formula; symmetry; functional; σ_abs/V for a small spherical nanoparticle in water at λ = 400–700 nm [μm²/μm³]; σ_abs/V for a small spherical nanoparticle in water at λ = 700–1350 nm [μm²/μm³]
La2Rh4InGa3; P-4m2; r2SCAN meta-GGA; 17; 5.2
Ca4Pd2PtAg; R-3m; r2SCAN meta-GGA; 35; 4.0
V2MoRu3; P4/mmm; r2SCAN meta-GGA; 6.9; 2.7
Ga2ZnPd2Sc; P-3m1, trigonal; r2SCAN meta-GGA; 23; 4.9
AlInHf2; P4/mmm, tetragonal; r2SCAN meta-GGA; 15; 6.1
Mn5Y2B4; Fmmm, orthorhombic; r2SCAN meta-GGA; 15; 5.6
hafnium monoboride (HfB); Cmcm, orthorhombic; r2SCAN meta-GGA; 17; 6.5
OsYbO3; Cmcm, orthorhombic; r2SCAN meta-GGA; 5.3; 5.9